Computed values

Within r²SCAN+U, SrBiMnSbO6 in Pc, monoclinic is found to have a 44 component of the elastic stiffness tensor in Voigt notation of 69.8 GPa, a 55 component of the elastic stiffness tensor in Voigt notation of 67.1 GPa, a 66 component of the elastic stiffness tensor in Voigt notation of 44.3 GPa, a 15 component of the elastic stiffness tensor in Voigt notation of 6.2 GPa, a 25 component of the elastic stiffness tensor in Voigt notation of 3.4 GPa and a 35 component of the elastic stiffness tensor in Voigt notation of 7.7 GPa.
La-site Ho (Ho_La) in LaInS3 in Pnma, orthorhombic was studied in r²SCAN with HSE06 band edges, where its ZPL for capture of a valence-band hole (initial charge state +1) equals 0.98 eV and its classical barrier for nonradiative hole capture in charge state +1 equals 0.00 eV.
Within PET-OMAD-S (machine-learned potential), Nb2MoAl in P42/mmc, tetragonal is found to have a formation enthalpy of -0.19 eV atom⁻¹.
melt-quenched amorphous aluminum zirconium silicon magnesium oxide (Zr/(Al+Zr+Si+Mg) = 0.2, Si/(Al+Zr+Si+Mg) = 0.19, Mg/(Al+Zr+Si+Mg) = 0.09) was studied in r²SCAN+rVV10 (remark: a learned potential made the glass), where its harmonic lattice specific heat CV at 500 K equals 0.837 kJ/(kg K) and its harmonic lattice specific heat CV at 600 K equals 0.879 kJ/(kg K).
CsKCdF4 in I4mm, tetragonal was studied in HSE06, where its calculated Eg^dir equals 6.92 eV and its calculated E_gap with SO coupling equals 6.00 eV.
C18H24CuN2O12 in P-1 was studied in r²SCAN+rVV10, where its 45 component of the elastic stiffness tensor in Voigt notation equals 7.1 GPa, its 46 component of the elastic stiffness tensor in Voigt notation equals -1.7 GPa and its 56 component of the elastic stiffness tensor in Voigt notation equals -3.0 GPa.
Within r2SCAN, BiNb2O6 in C2/m is found to have a net magnetization of 0.00 T, an absolute DOS spin polarization at EF of 0.00 % and an E(lowest non-FM order) − E(FM) of -7 meV per magnetic atom.
Within r²SCAN+rVV10, Ge(100) with a CuScO2(11-20) overlayer is found to have an ideal work of separation (W_sep) of 0.94 J m-2, a shortest film–substrate distance of 1.87 Å and a potential step due to the interface dipole of -1.44 eV.
Within HSE06, a Ga interstitial (Ga_i) in luzonite-type In0.25Ga0.75P (remark: further charges may be stable) is found to have a charge-state transition level (2+/3+) referenced to the VBM of 0.47 eV, a charge-state transition level (2+/3+) under the CBM of 1.58 eV, a charge-state transition level (+/2+) referenced to the VBM of 0.51 eV, a charge-state transition level (+/2+) under the CBM of 1.53 eV, a charge-state transition level (0/+) referenced to the VBM of 2.03 eV and a donor ionization energy (0/+) of 0.02 eV.
ordered W0.75Mo0.25C in Pmm2, orthorhombic was studied in PBEsol+DMFT, where its maximum PM-phase persistent d-shell moment equals 0.074 μB, its max. d-shell μ_inst equals 1.701 μB and its quasiparticle mass renormalization equals 1.015.
Within r2SCAN, Fr2Tl3Sb in C2/c, monoclinic is found to have a DOS(EF) of 0.36 per eV per atom.
Within r²SCAN+rVV10, KTlSnSe2 in C2/m, monoclinic is found to have a K 3p orbital occupancy per atom of 6.0, a band center ε_3p − E_VBM of occupied K states of -14.14 eV, a Tl 6s orbital occupancy per atom of 1.8, a band center ε_6s − E_VBM of occupied Tl states of -4.77 eV, a Tl 6p orbital occupancy per atom of 1.1 and a Sn 5s orbital occupancy per atom of 1.7.